First-principles data

compound; space group; method; result
C6H8Cu2Mo3N6O10; P-1; r2SCAN+rVV10; "cell volume V 775.6 Å³; number of atoms in the cell 70; volume per atom 11.08 Å³"
Mo2NbTi; Fm-3m; PET-MAD-S 1.6 (machine-learned potential); "cell volume V 264.0 Å³; number of formula units Z 4"